First-principles data

monoclinic LiTlPbCl₄ (space group P2₁/m) by r2SCAN+rVV10 -> conduction-band effective mass 0.64 m0
monoclinic AuAs₂ (space group C2/c) by r2SCAN meta-GGA -> electronic density of states at the Fermi level N(EF) 0.39 per eV per atom
orthorhombic BaTiO₃ (100) on an IrP₃ (100) substrate by r2SCAN+rVV10 -> ideal work of separation 1.19 J/m², shortest nearest-neighbor distance across the interface 1.59 Å, interfacial dipole shift -3.58 eV
rhombohedral Tl₈HgS₄ (space group R3̄m) by r2SCAN+rVV10 -> electronic density of states at the Fermi level N(EF) 0.005 per eV per atom
orthorhombic Sn₅Sb₄Te (space group Immm) by r2SCAN+rVV10 -> formation energy -0.05 eV/atom
tetragonal thulium(III) phosphate (space group I4₁/amd) by r2SCAN meta-GGA -> gap to the next-higher conduction band 0.30 eV, effective mass of holes 2.9 m0, hole density-of-states effective mass 4.0 m0, effective density of states at the valence band edge at 300 K 2e+20 cm^-3
cubic Rb₂KYF₆ (space group Fm3̄m) by r2SCAN meta-GGA -> average volume per atom 20.2 Å³/atom
Cu2SnTe3 (space group Imm2), (100) surface, 8.6 Å film by DFT (PBEsol) -> density of states N(E) averaged over approximately EF ± 0.2 eV 0.605 states/eV per atom
triclinic BaAu₂GeSeS₃ (space group P1) by r2SCAN with spin–orbit coupling (remark: The undoped crystal's own electrons and holes change the coefficient by 10 μV/K or more up to 10¹⁸ per cm³ at 900 K, and the second set's often at heavier doping and lower temperature too. Those values hang on the gap, and on giving electrons and holes the same relaxation time. r2SCAN usually makes a gap too narrow. HSE06 gives these bands a gap of 1.44 eV) -> intrinsic S at 600 K -182 uV/K, intrinsic S at 900 K -113 uV/K
YPd15Sb4 (space group P4/mmm) by r2SCAN meta-GGA -> 4d-projected local density of states at the Fermi level per eV per yttrium atom 0.20, 4d-projected local density of states at the Fermi level per eV per palladium atom 0.37, 5s-projected local density of states at the Fermi level per eV per antimony atom 0.040, 5p-projected local density of states at the Fermi level per eV per antimony atom 0.75
trigonal ZnBeSeTe (space group P3m1) by SCAN -> calculated minimum direct band gap 1.540 eV
MoFe4Pt (space group F-43m) by r2SCAN meta-GGA -> real part of the dielectric function at 633 nm 2.8, imaginary part of the dielectric function at 633 nm 30
tetragonal Y₂IrPtC (space group P4/mmm) by r2SCAN meta-GGA -> average volume per atom 18.8 Å³/atom
ZnIrTaO6 (space group P42nm), at 300 K by r2SCAN meta-GGA -> phonon thermal conductivity along the a axis 5.5 W/m·K, b-axis lattice thermal conductivity 5.5 W/m·K, lattice thermal conductivity along [001] 5.1 W/m·K
tetragonal ZnIn₂F₄ (space group I4/mmm) by r2SCAN shifted to the HSE06 gap -> direct absorption onset at α = 1 μm⁻¹ 3.53 eV, calculated absorption onset relative to the band gap 0.12 eV, direct absorption onset at α = 10 μm⁻¹ 3.64 eV, optical absorption coefficient for vertical transitions at a wavelength of 589 nm 0.00 per μm, ideal solar cell efficiency for a 0.5 μm thick absorber with direct absorption only 1.1 %
trigonal ordered Hg₂TiTe₁.₅S₀.₅ (space group P3̄m1) by r2SCAN meta-GGA -> mass density 8.05 g/cm³, energy of cohesion 2.66 eV/atom, D(EF) 0.30 per eV per atom